DFT results

Na8Ga26N25 in P3m1 (wavelength: 633, thickness: 10) was studied in r2SCAN, for the best-conducting or the mean polarisation, where its first plasmon energy Ep (best-conducting or mean polarisation) equals 1.93 eV.

Within r2SCAN, for the best-conducting or the mean polarisation, CaMgCd in #129 is found to have a first plasmon energy Ep (best-conducting or mean polarisation) of 8.83 eV.

TiCuSi in #62 was studied in r2SCAN+rVV10, for the best-conducting or the mean polarisation, where its first plasmon energy Ep (best-conducting or mean polarisation) equals 18.87 eV.

Within r2SCAN, for the best-conducting or the mean polarisation, Mo3Si4 in #139 (remark: above a zero of ε1 at 0.67 eV that is too damped to count) is found to have a first plasmon energy Ep (best-conducting or mean polarisation) of 22.57 eV.

AcTe2 in P4/nmm was studied in r2SCAN+rVV10, for the best-conducting or the mean polarisation, where its first plasmon energy Ep (best-conducting or mean polarisation) equals 1.97 eV.

BaNi2P2 in #139 was studied in r2SCAN, for the best-conducting or the mean polarisation (remark: above a zero of ε1 at 1.94 eV that is too damped to count), where its first plasmon energy Ep (best-conducting or mean polarisation) equals 13.09 eV.

CaNiAl2 in #63 (wavelength: 633, thickness: 10) was studied in PBEsol, for the best-conducting or the mean polarisation (remark: above a zero of ε1 at 1.99 eV that is too damped to count), where its first plasmon energy Ep (best-conducting or mean polarisation) equals 13.48 eV.

Within r2SCAN, for the best-conducting or the mean polarisation, SrCu in P63/mmc is found to have a first plasmon energy Ep (best-conducting or mean polarisation) of 5.69 eV.